tetragonal BaAuGe3 (space group I4mm, tetragonal) / HSE06 hybrid DFT / volume of the unit cell (10 atoms) 226.2 Å³
tetragonal CsAu2Sb (space group I41/amd, tetragonal) / r2SCAN meta-GGA / volume of the unit cell 625.0 Å³ / number of atoms in the cell 16
Mg2FeB6 (space group Pbam) / r2SCAN meta-GGA / volume of the unit cell (36 atoms) 315.0 Å³
trigonal TaWNb (space group P3m1, trigonal) / DFT (PBE) / volume of the unit cell 53.87 Å³ / number of formula units Z 1 / volume per atom 17.96 Å³
orthorhombic Y3Mg9Rh2 (space group Immm, orthorhombic) / r2SCAN meta-GGA / volume of the unit cell 632.0 Å³ / number of formula units Z 2
monoclinic CaZnP (space group C2/m, monoclinic) / r2SCAN meta-GGA / volume of the unit cell 253.1 Å³ / number of atoms in the cell 12
monoclinic Zn7InCrSn3ON11 (space group Pm, monoclinic) / r2SCAN meta-GGA / volume of the unit cell (48 atoms) 613.9 Å³
orthorhombic TaSeBr (space group Pmn21, orthorhombic) / vdW-DF-cx / volume of the unit cell (Z = 4) 276.7 Å³